Calculated properties

r2SCAN+U+rVV10 predicts that Al2VCl8 in C2/c has an isochoric specific heat at 298 K of 0.626 J/(g K).
r2SCAN gives CaGa4O7 in C2/c an isochoric specific heat at 298 K of 0.517 J/(g K).
r2SCAN gives Ca4Ta2O9 in P21/c an isochoric specific heat at 298 K of 0.442 J/(g K).
r2SCAN gives CuMgO2 in I4_1/amd an isochoric specific heat at 298 K of 0.647 J/(g K).
r2SCAN+U+rVV10 gives Sr2CrO3Br in P4/nmm an isochoric specific heat at 298 K of 0.416 J/(g K).
r2SCAN predicts that Li2SrSnS4 in I-42m has an isochoric specific heat at 298 K of 0.514 J/(g K).
r2SCAN+rVV10 predicts that Te3SeO8 in P-1 has an isochoric specific heat at 298 K of 0.396 J/(g K).
r2SCAN predicts that Sr4PbO5 in I4 has an isochoric specific heat at 298 K of 0.354 J/(g K).
r2SCAN gives Sr2CdZnO2S2 in P3m1 an isochoric specific heat at 298 K of 0.397 J/(g K).
r2SCAN predicts that In2O(PO4) in P-1 has an isochoric specific heat at 298 K of 0.413 J/(g K).
r2SCAN+rVV10 gives ordered Cd0.5Zn0.5Se in I-42d an isochoric specific heat at 298 K of 0.284 J/(g K).
r2SCAN predicts that HfPN3 in C2/c has an isochoric specific heat at 298 K of 0.310 J/(g K).
r2SCAN gives KBaPO4 in Pnma an isochoric specific heat at 298 K of 0.474 J/(g K).
r2SCAN predicts that KYSiS4 in P2_1 has an isochoric specific heat at 298 K of 0.541 J/(g K).
r2SCAN predicts that KHo(CO3)2 in C2/c has an isochoric specific heat at 298 K of 0.498 J/(g K).
r2SCAN+rVV10 gives MgSnAsP in I212121 an isochoric specific heat at 298 K of 0.364 J/(g K).
r2SCAN gives AgCu4F7 in Imm2 an isochoric specific heat at 298 K of 0.533 J/(g K).
r2SCAN predicts that samarium borate (SmBO3) in P-1 has an isochoric specific heat at 298 K of 0.391 J/(g K).
r2SCAN+rVV10 predicts that defect chalcopyrite CdIn2Te4 in I-4 has an isochoric specific heat at 298 K of 0.199 J/(g K).
r2SCAN+U gives CrTiF6 in P-1 an isochoric specific heat at 298 K of 0.757 J/(g K).
r2SCAN predicts that hydroxylborite (Mg3(BO3)(OH)3) has an isochoric specific heat at 298 K of 1.08 J/(g K).
r2SCAN+U predicts that Li2UBr6 in C2/m has an isochoric specific heat at 298 K of 0.296 J/(g K).
r2SCAN gives BaMg2Hf2O7 in I4/mmm an isochoric specific heat at 298 K of 0.363 J/(g K).
r2SCAN gives Al4SiO8 in C2/m an isochoric specific heat at 298 K of 0.757 J/(g K).